Simulation summary

According to TM, orthorhombic MnAu$_{2}$In in Pmmm (remark: doubtful: it includes the strain energy of another functional's geometry) has an E$_{form}$ of -0.10 eV per atom. According to r²SCAN+rVV10 shifted to the HSE06 gap, orthorhombic K$_{3}$NaTe$_{2}$ in Ibam has a photon energy hν at the 1 per micron onset of direct absorption of 2.81 eV, a theoretical absorption edge offset above E$_{g}$ of 0.03 eV, a photon energy hν at the 10 per micron onset of direct absorption of 3.72 eV, a coefficient of direct absorption for 589 nm light of 0.00 per μm and a η$_{max}$ of an ideal 0.5 μm thick solar cell (direct transitions only) of 6.8 %. According to MACE-MPA-0 (machine-learned potential), monoclinic Na$_{2}$HgSiS$_{3}$Te in Cm has a min. optical phonon freq. at Γ (imag. as negative) of 18.03 cm⁻¹. According to DFT (r2SCAN), Hf-site Mg paired with O-site F (Mg$_\text{Hf}$–F$_\text{O}$) in orthorhombic hafnia in Pca2$_{1}$ has an E(−1/−3) - E$_{VBM}$ of 4.95 eV. According to hybrid DFT (HSE06), SrY2Se2S2 in P2/m (3 + 3 superlattice) has an E$_{form}$ of -2.26 eV per atom. According to r²SCAN+rVV10, hexagonal CdSe (10$\bar{1}$0) deposited on monoclinic SrGeO$_{3}$ (10$\bar{1}$) has an interfacial work of separation of 0.513 J/m^2, a shortest distance across the interface of 2.19 Å and an interface dipole potential of 0.245 eV. According to DFT (r2SCAN), orthorhombic CrCoB$_{3}$ in Cmcm has an E$_{form}$ of -0.32 eV per atom. According to hybrid DFT (HSE06), CsBiGeS4 in P21/c has a theoretical smallest direct gap of 3.05 eV. At the RPA@r²SCAN level, RuIrAu2 in I-4m2 shows an E$_{form}$ of 0.41 eV per atom. At the PET-OMAD-S (machine-learned potential) level, orthorhombic InAl$_{4}$Sb$_{5}$ in Imm2 shows a min. optical phonon freq. at Γ (imag. as negative) of 41.11 cm⁻¹. According to r²SCAN+rVV10, rhombohedral CmH$_{2}$I in R$\bar{3}$m has a principal EFG component V$_{zz}$ at the I site of 9.39 ×10²¹ V/m², an EFG asymmetry parameter η at the I site of 0.01, an I quadrupolar coupling constant C$_{Q}$ (absolute value) of 156 MHz and a maximum iodine nuclear quadrupole resonance (NQR) frequency of 46.9 MHz. At the r²SCAN+rVV10 level, Au3Bi4 in C2/m shows a plasma energy ħω_p of 6.44 eV, an rms electron group velocity at E$_{F}$ of 9.87 ×10⁵ m/s, a figure of merit ρ$_{0λ}$ of 12.2 ×10⁻¹⁶ Ω m², a plasma frequency along the direction where it is lowest of 5.87 eV, a largest principal value of ω$_{p}$ of 6.72 eV and a ρ × λ (best axis) of 11.0 ×10⁻¹⁶ Ω m². At the dielectric-dependent PBE0 level, a film of a-Si$_{0.6}$La$_{0.4}$O$_{1.8}$ on single-layer WSe$_{2}$ (remark: a learned potential made the glass; this method failed its lab check) shows a theoretical insulator band gap of 7.354 eV. At the DFT (r2SCAN) level, orthorhombic NaYb(CO$_{3}$)F$_{2}$ in Pnma shows a mass per unit volume of 5.00 g cm⁻³. At the r²SCAN, against HSE06's band edges level, interstitial O in SnWO4 in Pnna shows an acceptor energy level E$_{A}$ measured from the top of the valence band of 1.55 eV and a depth of the deepest CTL from the closest band edge of 0.54 eV. At the r²SCAN+D3(BJ) level, trigonal HfZr$_{2}$Se$_{3}$Te$_{3}$ in P3m1 (at 1.5 GPa) shows a min. optical phonon freq. at Γ (imag. as negative) of 23.36 cm⁻¹. According to r²SCAN+D3, amorphous Ge$_{0.2}$As$_{0.38}$Se$_{0.059}$S$_{0.361}$ (remark: a learned potential made the glass) has a ΔE$_{f}$ of -0.084 eV per atom. At the DFT (r2SCAN) level, AuZnGa4 in P222 shows a plasma energy ħω_p of 5.50 eV, an rms electron group velocity at E$_{F}$ of 8.16 ×10⁵ m/s, a figure of merit ρ$_{0λ}$ of 14.2 ×10⁻¹⁶ Ω m², a plasma frequency along the direction where it is lowest of 5.23 eV, a largest principal value of ω$_{p}$ of 5.83 eV and a ρ × λ (best axis) of 12.9 ×10⁻¹⁶ Ω m². According to DFT (r2SCAN), the (10$\bar{1}$0) facet of hexagonal BaRh$_{2}$In in P6$_{3}$/mmc (8.0 Å film) has a mean nearest-neighbor separation of 2.657 Å, a separation of the film's two opposite outermost atomic planes of 7.008 Å and a shortest interatomic distance of 2.593 Å. According to DFT (r2SCAN), VN in P63/mmc has a largest site-resolved magnetic moment of 0.78 μB, a magnetisation μ$_{0M}$ of 0.00 T, a spin polarization ratio at the Fermi energy (absolute value) of 0.00 % and an energy of the lowest non-ferromagnetic order relative to the ferromagnetic state of -28 meV per magnetic atom. According to hybrid DFT (HSE06), ZrTi3Te8 in R-3m has a theoretical band gap of 0.00 eV. According to DFT (r2SCAN), VFeZn2 in I4/mmm has an imaginary part of the dielectric constant due to interband transitions at 3 eV of 15 and an imaginary part of the dielectric constant due to interband transitions at 5 eV of 10. At the r²SCAN with spin–orbit coupling level, n-type conduction in cubic Ba$_{2}$PdHfO$_{6}$ in Fm$\bar{3}$m shows a Seebeck coefficient α for a doping density of 1e+18/cm³ at 300 K of -651 uV/K, a Seebeck coefficient α for a doping density of 1e+19/cm³ at 300 K of -453 uV/K, a Seebeck coefficient α for a doping density of 1e+20/cm³ at 300 K of -257 uV/K and a Seebeck coefficient α for a doping density of 1e+21/cm³ at 300 K of -93 uV/K. According to hybrid DFT (HSE06), triclinic C$_{14}$H$_{10}$O$_{2}$N$_{2}$Br$_{2}$ in P$\bar{1}$ has a theoretical band gap of 2.55 eV.